Within DFT-r2SCAN, YMnRuC2 in I-4m2 is found to have a DOS at the Fermi level of 0.41 per eV per atom. Nb2CoPt9 in P4/mmm was studied in DFT-r2SCAN, where its DOS at the Fermi level equals 0.35 per eV per atom. Ag₆MnF₁₂ in R3̄ was studied in r2SCAN+U, where its DOS at the Fermi level equals 0.40 per eV per atom. Pd2Pt3Zn4 in P-3m1 was studied in DFT-r2SCAN, where its DOS at the Fermi level equals 0.24 per eV per atom.